Simulation summary

Within DFT (r2SCAN), In1 La2 Ru2 [Immm] is found to have a wavelength at the reflectance minimum of 560 nm and a reflectance R(λ_dip) of 53 %.